Simulation summary

| crystal | space group | method | result |
|---|---|---|---|
| MgTiTa | P4/nmm, #129 | GGA-PBEsol | conventional cell volume 113.1 Å³; number of atoms in the cell 6 |
| AgPdSbO4 | Imma, #74 | r2SCAN meta-GGA | conventional cell volume 380.0 Å³; number of formula units Z 4 |
| Au5Sn | R32, #155 | GGA-PBEsol | cell volume (hexagonal axes, 18 atoms) 321.8 Å³; volume per atom 17.88 Å³ |
| Fr2Na3ICl4 | Cm, #8 | GGA-PBEsol | conventional cell volume 654.4 Å³; number of atoms in the cell 20 |
| Fe2CoAg | Pmmm, #47 | PET-OMat-S (machine-learned potential) | cell volume V 53.06 Å³; number of formula units Z 1; volume per atom 13.27 Å³ |
| MgLa2Li3Al4 | P-4m2 | r²SCAN+SOC | cell volume (Z = 1) 225.0 Å³ |
| TiVSb | I4/mmm, #139 | GGA-PBE | conventional cell volume (12 atoms) 215.5 Å³; volume per atom 17.96 Å³ |
| ScAgIn2 | Fm-3m | r2SCAN meta-GGA | unit-cell volume (16 atoms) 338.7 Å³ |
| NaBaTiBiO6 | F-43m | CHGNet 0.3.0 (machine-learned potential) | unit cell volume 552.1 Å³; number of atoms in the cell 40 |
| Ba2ZnSe3 | Pnma, #62 | r2SCAN meta-GGA | conventional cell volume 721.9 Å³; number of formula units Z 4 |
| PdPtNi | P3m1 | EAM (force field) | unit-cell volume (Z = 1) 40.71 Å³ |
| Zr2FePt3 | R-3m, #166 | PET-OMat-S (machine-learned potential) | unit cell volume (hexagonal axes, 18 atoms) 303.8 Å³ |